Calculated properties

Calculations on WNbRuNi (Pmmm) with DFT-HSE06 yield a unit cell volume (4 atoms) of 56.75 Å³.

With DFT-PBEsol, we obtain for Nb$_3$Ag (Cmmm) a unit cell volume of 137.9 Å³ and a number of formula units Z of 2.

Calculations on ScRu$_2$Be$_2$ (P4/mbm) with DFT-r2SCAN yield a unit cell volume (10 atoms) of 123.0 Å³ and a volume per atom of 12.30 Å³.

Calculations on Li3SrPd (P-1) with DFT-r2SCAN yield a unit cell volume (10 atoms) of 234.0 Å³ and a volume per atom of 23.40 Å³.

Calculations on ScPd$_2$CuGa$_2$ (P$\bar{3}$m1) with PET-OMat-S (machine-learned potential) yield a unit cell volume (Z = 1) of 95.56 Å³ and a volume per atom of 15.93 Å³.

With DFT-r2SCAN, we obtain for ZrCu$_2$P$_2$ (P$\bar{3}$m1) a unit cell volume of 76.95 Å³ and a number of formula units Z of 1.

With r2SCAN+rVV10, we obtain for KAuO$_2$ (Pmmm) a unit cell volume (Z = 1) of 61.52 Å³.

With PET-OMat-S (machine-learned potential), we obtain for Ga$_4$Al$_3$Sb$_4$As$_3$ (Imm2) a unit cell volume (Z = 2) of 766.2 Å³.